| crystal | space group | system | functional | remark | result |
|---|---|---|---|---|---|
| PtAl3 | Cmcm | - | PBEsol | - | density of states within about 0.2 eV of the Fermi level 0.286 states/eV per atom; shear modulus (Hill average) 48.58 GPa; Young's modulus (Hill average) 127.1 GPa; Poisson's ratio (Hill average) 0.308; longitudinal speed of sound in a polycrystal 4.782 km/s; transverse speed of sound in a polycrystal 2.520 km/s |
| HfAgCu | I4mm | - | BEEF-vdW | - | density of states within about 0.2 eV of the Fermi level 0.613 states/eV per atom; mean Fermi velocity 2.704 10⁵ m/s; shear modulus (Hill average) 27.98 GPa; Young's modulus (Hill average) 77.75 GPa; elastic constant C11 127.5 GPa; elastic constant C12 123.5 GPa |
| NbMoMgC | P-3m1 | on the lattice of NbMoInC | rev-vdW-DF2 | - | density of states within about 0.2 eV of the Fermi level 0.646 states/eV per atom |
| V2CuC | R3m | on the lattice of V2RhC | PBEsol | - | density of states within about 0.2 eV of the Fermi level 0.895 states/eV per atom; mean Fermi velocity 2.372 10⁵ m/s; Drude plasma energy (mean over directions) 3.962 eV; Drude plasma energy (in the basal plane) 4.045 eV; Drude plasma energy (along c) 3.792 eV; resistivity times mean free path, ρλ (mean over directions) 8.633 10⁻¹⁶ Ω m² |
| NiRhAl2 | Fm-3m | - | HSE06 | - | density of states within about 0.2 eV of the Fermi level 0.463 states/eV per atom; mean Fermi velocity 6.401 10⁵ m/s; elastic constant C11 165.5 GPa; elastic constant C12 203.0 GPa; elastic constant C44 111.9 GPa |
| Y4Sc | I4/m | on the lattice of La4Sc | r2SCAN | - | density of states within about 0.2 eV of the Fermi level 1.943 states/eV per atom; Drude plasma energy (mean over directions) 3.167 eV; Drude plasma energy (in the basal plane) 3.049 eV; Drude plasma energy (along c) 3.393 eV; resistivity times mean free path, ρλ (mean over directions) 13.13 10⁻¹⁶ Ω m²; resistivity times mean free path, ρλ (in the basal plane) 14.30 10⁻¹⁶ Ω m² |
| BaLaPt4 | F-43m | - | WC | - | density of states within about 0.2 eV of the Fermi level 0.660 states/eV per atom |
| TiCuB | P-3m1 | -3% biaxial strain in the (0001) plane | LDA | doubtful: the average over energy may be far from the value at the Fermi level itself, and can even change the other way | density of states within about 0.2 eV of the Fermi level 0.543 states/eV per atom |
| La3Ni4Ga2 | C2/m | +1.6% biaxial strain in the (100) plane | HSE06 | - | density of states within about 0.2 eV of the Fermi level 0.516 states/eV per atom |
| CaAu3Zn3 | P6_3/m | (0001) surface, 10.5 Å film | HSE06 | doubtful | density of states within about 0.2 eV of the Fermi level 0.258 states/eV per atom |
| MgAu2Ga | P6_3/mmc | +1.5% biaxial strain in the (11-20) plane | r2SCAN | - | density of states within about 0.2 eV of the Fermi level 0.205 states/eV per atom; energy relative to the unstrained cell 3.400 meV/atom; mean in-plane stress, positive in tension 2.054 GPa |
| ZnBi2 | P-3m1 | - | mBEEF | doubtful | density of states within about 0.2 eV of the Fermi level 0.421 states/eV per atom |